- La₃NiRh₈ in R3̄m, rhombohedral: r²SCAN energy above hull 31 meV/atom, cohesive energy 5.52 eV/atom, states at Fermi level 0.90 per eV per atom, unenhanced Sommerfeld coefficient 25.4 mJ/(mol K²), density 10.12 g/cm³
- Cs₅F₁₂U₂ in C2/m, monoclinic: r2SCAN+U energy above hull 19 meV/atom, states at Fermi level 0.59 per eV per atom, unenhanced Sommerfeld coefficient 26.4 mJ/(mol K²), density 5.37 g/cm³, states at Fermi level with spin-orbit coupling 0.59 per eV per atom
- MgRhSr₄ in C2/c, monoclinic: r²SCAN energy above hull 82 meV/atom, cohesive energy 2.50 eV/atom, states at Fermi level 0.71 per eV per atom, unenhanced Sommerfeld coefficient 9.96 mJ/(mol K²), density 3.49 g/cm³
- CoLa₂Si₃ in Fmmm, orthorhombic: r²SCAN energy above hull 11 meV/atom, cohesive energy 5.16 eV/atom, states at Fermi level 0.44 per eV per atom, unenhanced Sommerfeld coefficient 6.18 mJ/(mol K²), density 5.47 g/cm³
- CuAsS in R-3m: r2SCAN+rVV10 energy above hull 93 meV/atom, cohesive energy 3.57 eV/atom, states at Fermi level 0.66 per eV per atom, unenhanced Sommerfeld coefficient 4.68 mJ/(mol K²), density 5.07 g/cm³; vs experimental value: CuAsS (lautite, Pna21): density = 4.878 g/cm³ (from X-ray cell)
- PdSn₂SrZn in P4/nmm, tetragonal: r²SCAN energy above hull 8 meV/atom, cohesive energy 3.37 eV/atom, states at Fermi level 0.36 per eV per atom, unenhanced Sommerfeld coefficient 4.25 mJ/(mol K²), density 6.97 g/cm³, formation energy with spin-orbit coupling -0.593 eV/atom
- AgCo₂Se₄ in Fd3̄m, cubic: r²SCAN energy above hull 5 meV/atom, cohesive energy 3.49 eV/atom, states at Fermi level 0.47 per eV per atom, unenhanced Sommerfeld coefficient 7.70 mJ/(mol K²), density 6.72 g/cm³
- GaSbY₂Zr₂ in I4mm, tetragonal: r²SCAN energy above hull 44 meV/atom, cohesive energy 4.88 eV/atom, states at Fermi level 0.85 per eV per atom, unenhanced Sommerfeld coefficient 12.00 mJ/(mol K²), density 6.13 g/cm³, formation energy with spin-orbit coupling -0.717 eV/atom